DFT results

BaGaF5 [P2_12_12_1, #19]; DFT (r2SCAN); S_vib(50 K) 18.2 J/(mol K); S_vib(100 K) 56.7 J/(mol K); S_vib(200 K) 128.8 J/(mol K); S_vib(298 K) 184.8 J/(mol K); S_vib(600 K) 296.1 J/(mol K); S_vib(1000 K) 382.9 J/(mol K)
YMgIn [P-62m, #189]; DFT (r2SCAN); heat capacity at 50 K and constant volume 26.4 J/(mol K); heat capacity at 100 K and constant volume 51.9 J/(mol K); heat capacity at 200 K and constant volume 67.5 J/(mol K); heat capacity at 298 K and constant volume 71.4 J/(mol K); heat capacity at 600 K and constant volume 73.8 J/(mol K); heat capacity at 1000 K and constant volume 74.4 J/(mol K)
Ba4Re6O19 [I23]; DFT (r2SCAN); energy above the convex hull 9 meV per atom; energy of cohesion 5.92 eV atom⁻¹; density of states at the Fermi level 0.34 per eV per atom; band value of the electronic specific heat coefficient 23.2 mJ/(mol K²); theoretical density 7.90 g cm⁻³; spin-orbit-corrected formation energy per atom -2.209 eV atom⁻¹
YTi4Co5 [P4/mmm, #123]; DFT (r2SCAN); energy above the convex hull 32 meV per atom; energy of cohesion 4.97 eV atom⁻¹; density of states at the Fermi level 0.51 per eV per atom; band value of the electronic specific heat coefficient 12.0 mJ/(mol K²); theoretical density 6.64 g cm⁻³
FeRhSn4 [I422, #97]; DFT (r2SCAN); energy above the convex hull 129 meV per atom; energy of cohesion 3.93 eV atom⁻¹; density of states at the Fermi level 0.52 per eV per atom; band value of the electronic specific heat coefficient 7.38 mJ/(mol K²); theoretical density 8.90 g cm⁻³; spin-orbit-corrected formation energy per atom -0.070 eV atom⁻¹
BaNi2Si2 [Cmcm, #63]; DFT (r2SCAN); heat capacity at 50 K and constant volume 31.5 J/(mol K); heat capacity at 100 K and constant volume 65.5 J/(mol K); heat capacity at 200 K and constant volume 99.5 J/(mol K); heat capacity at 298 K and constant volume 112.0 J/(mol K); heat capacity at 600 K and constant volume 121.0 J/(mol K); heat capacity at 1000 K and constant volume 123.5 J/(mol K)
amorphous C63H22Si9N6 at 2.760 g/cm³; r²SCAN+rVV10 (remark: a learned potential made the glass; the glass is under strong stress); phonon entropy at 300 K 0.616 k_B per atom; zero-point energy (ZPE) 192 meV per atom
Y3Se2 [P-3m1, #164]; r²SCAN+rVV10; energy above the convex hull 39 meV per atom; energy of cohesion 5.29 eV atom⁻¹; density of states at the Fermi level 0.60 per eV per atom; band value of the electronic specific heat coefficient 7.05 mJ/(mol K²); theoretical density 5.38 g cm⁻³
EuVSiO5 [P-1, #2]; r²SCAN+U; energy above the convex hull 0.0 meV per atom; density of states at the Fermi level 0.59 per eV per atom; band value of the electronic specific heat coefficient 11.12 mJ/(mol K²); theoretical density 5.51 g cm⁻³
Ir3Co4 [R3m, #160], +2% axial strain in the [1-100] direction; PBEsol+DMFT; γel 76.30 mJ/(mol K²)
Nb2MoSe6 [C2/m]; r²SCAN+rVV10; energy above the convex hull 76 meV per atom; energy of cohesion 4.82 eV atom⁻¹; density of states at the Fermi level 0.30 per eV per atom; band value of the electronic specific heat coefficient 6.30 mJ/(mol K²); theoretical density 6.33 g cm⁻³
Co6Ni2AgAl6 [Fmmm, #69]; PBEsol+DMFT; γel 80.67 mJ/(mol K²)
BaGaSb [P3m1]; DFT (r2SCAN); softest optical mode frequency at q = 0 (negative if unstable) 94.89 1/cm; directionally averaged linear coefficient of thermal expansion (CTE) at 300 K 16.02 ×10⁻⁶ K⁻¹; heat-capacity-weighted average of the mode Grüneisen parameters at 300 K 1.448; Cp at 300 K 74.61 J/(mol K); entropy at 298.15 K 135.03 J/(mol K)
LiHgPS4 [I-4, #82]; DFT (r2SCAN); heat capacity at 50 K and constant volume 48.3 J/(mol K); heat capacity at 100 K and constant volume 84.0 J/(mol K); heat capacity at 200 K and constant volume 129.5 J/(mol K); heat capacity at 298 K and constant volume 149.8 J/(mol K); heat capacity at 600 K and constant volume 167.3 J/(mol K); heat capacity at 1000 K and constant volume 172.2 J/(mol K)
ScTaO4 (scandium tantalate) [P2_1/c, #14]; DFT (PBEsol); softest optical mode frequency at q = 0 (negative if unstable) 80.42 1/cm; average electronic part of the relative permittivity 5.399; directionally averaged linear coefficient of thermal expansion (CTE) at 300 K 4.133 ×10⁻⁶ K⁻¹; heat-capacity-weighted average of the mode Grüneisen parameters at 300 K 0.959; Cp at 300 K 114.36 J/(mol K); entropy at 298.15 K 112.38 J/(mol K)
Cr3Al [Fm-3m, #225], constrained to the Co3Al lattice; PBEsol+DMFT; γel 14.480 mJ/(mol K²)